Simulation summary

compound, space group, system, functional, remark, result
N2Sr2Zn, "I4/mmm, #139", Sr-on-Zn antisite defect, r²SCAN with HSE06 band edges, -, full width at half maximum of the emission band at room temperature for electron capture at charge +1 0.38 eV
AlInN2, "I-42d, #122", missing N atom, r²SCAN with HSE06 band edges, further charges may be stable, full width at half maximum of the emission band at room temperature for electron capture at charge +2 0.47 eV
BLi3S3, "Pnma, #62", "missing Li atom, Wyckoff 8d, x = 0.17, y = 0.51, z = 0.6", r²SCAN with HSE06 band edges, further charges may be stable, full width at half maximum of the emission band at room temperature for electron capture at charge 0 0.58 eV
Ba4N4Ti, "P-1, #2", "O atom occupying a N lattice site, 2i site at (0.46, 0.18, 0.13)", r²SCAN with HSE06 band edges, further charges may be stable, luminescence band width at room temperature for capture of a hole by the defect with charge 0 0.36 eV
As2GeMg, "I-42d, #122", missing As atom, HSE, -, full width at half maximum of the emission band at room temperature for electron capture at charge 0 0.26 eV
CaZr2TeO8, Cmmm, Zr on Ca's site, r²SCAN with HSE06 band edges, further charges may be stable, luminescence band width at room temperature for capture of a hole by the defect with charge 0 0.66 eV
ferroelectric LiNbO3, R3c, O vacancy, r²SCAN with HSE06 band edges, further charges may be stable, luminescence band width at room temperature for capture of a hole by the defect with charge +1 0.59 eV
AlBaGaTe4, "P4/nbm, #125", vanadium atom occupying a Ga lattice site, r²SCAN+rVV10 with HSE06 band edges, -, full width at half maximum of the emission band at room temperature for electron capture at charge +1 0.26 eV
molybdenite (MoS2), "P63/mmc, #194", F atom occupying a S lattice site, DD-RSH-CAM, -, full width at half maximum of the emission band at room temperature for electron capture at charge +1 0.33 eV
Ba2LaSbO6, R-3, Sb on La's site, r²SCAN with HSE06 band edges, -, full width at half maximum of the emission band at room temperature for electron capture at charge +1 0.63 eV
AgGaSiSe4, I-4, Se vacancy, r²SCAN+rVV10 with HSE06 band edges, -, luminescence band width at room temperature for capture of a hole by the defect with charge -1 0.28 eV
B3HoLi6O9, "P21/c, #14", "missing Li atom, at (0.43, 0.0, 0.32) on a 4e lattice site", r²SCAN with HSE06 band edges, further charges may be stable, full width at half maximum of the emission band at room temperature for electron capture at charge 0 0.94 eV